First-principles data

B-type Sc2O3 (C2/m), O vacancy, site 4i at 0.03 0 0.66; r2SCAN with HSE06 band edges (remark: further charges may be stable); unpaired electron number in the q = +2 state: 0.00; unpaired electron number in the q = +1 state: 1; unpaired electron number in the q = 0 state: 0.00
GdNpRu2 (P4/mmm); r2SCAN meta-GGA; reflectance at 450 nm: 54 %; reflectance at 550 nm: 54 %; reflectance at 633 nm: 60 %; reflectance at 650 nm: 60 %